Calculated properties

We ran r²SCAN on Na<sub>2</sub>O<sub>4</sub>PdPt (P2/m) and found that its electron band mass is 1.50 mₑ.

When Hf<sub>2</sub>Ru<sub>3</sub>Zr (P-3m1) is calculated with r²SCAN, the 5d-projected local density of states at the Fermi level per eV per hafnium atom is 0.14, the 4d-projected local density of states at the Fermi level per eV per zirconium atom is 0.18 and the 4d-projected local density of states at the Fermi level per eV per ruthenium atom is 0.12.